Simulation summary

monoclinic Ag4 Si2 Sr3 [C2/m, No. 12] by DFT-r2SCAN => real part ε<sub>1</sub> of the complex permittivity for 633 nm light -8.3, ε<sub>2</sub> at 633 nm 17